| Crystal | Space group | Theory | Volume of the unit cell [Å³] | Number of formula units Z |
|---|---|---|---|---|
| Cd3Hg2S2Te3 | Cm | DFT-PBEsol | 608.0 | 2 |